DFT results

- radium titanium tantalum oxide Ra2TiTaO6 (Fm-3m): HSE06 unit cell volume (Z = 4) 560.8 Å³
- TiCs2O2F2 (Fmm2): r²SCAN+rVV10 unit cell volume (Z = 4) 502.9 Å³, volume per atom 17.96 Å³
- lead platinum selenide PbPtSe3 (Pnma): vdW-DF-cx unit cell volume (Z = 4) 458.2 Å³
- titanium silicide TiSi2 (P6_422): MS0 unit cell volume 126.7 Å³, number of atoms in the cell 9
- intermetallic Ni2Al5 (R-3m): PET-OMat-S (machine-learned potential) unit cell volume (hexagonal axes) 297.7 Å³, number of formula units Z 3, volume per atom 14.18 Å³
- magnesium aluminum oxide MgAl2O4 (Imma): GGA-PBE unit cell volume 267.9 Å³, number of atoms in the cell 28, volume per atom 9.567 Å³
- C10H8CoN8O2 (P-1): r²SCAN+rVV10 unit cell volume 581.7 Å³, number of atoms in the cell 58, volume per atom 10.03 Å³
- scandium tungsten nitride ScWN3 (P2_1/m): r²SCAN unit cell volume (Z = 2) 135.2 Å³, volume per atom 13.52 Å³
- Ga5P3AsSb (Cm): GGA-PBEsol (remark: doubtful: it relaxed to a cell whose proportions differ from the given one's by over 8%) unit cell volume 444.1 Å³, number of formula units Z 2
- sodium dysprosium sulfide NaDy3S4 (Pm-3m): r²SCAN unit cell volume (8 atoms) 167.9 Å³
- HfGeO4 (Cmmm): MACE-MPA-0 (machine-learned potential) unit cell volume 134.3 Å³, number of formula units Z 2, volume per atom 11.20 Å³
- lithium zinc phosphide LiZnP (P-4m2): r²SCAN unit cell volume 194.0 Å³, number of atoms in the cell 12
- mercury indium oxide HgInO2 (P6_3/mmc): GGA-PBEsol unit cell volume 126.7 Å³, number of atoms in the cell 8, volume per atom 15.83 Å³
- intermetallic SmRh3 (P6_3/mmc): r²SCAN unit cell volume 418.3 Å³, number of formula units Z 6, volume per atom 17.43 Å³
- vacancy-ordered double perovskite ZrCs2Br6: rVV10 unit cell volume (36 atoms) 1258 Å³, volume per atom 34.94 Å³
- potassium thallium indium chloride KTlIn2Cl4 (P2/m): r²SCAN+rVV10 unit cell volume (8 atoms) 252.0 Å³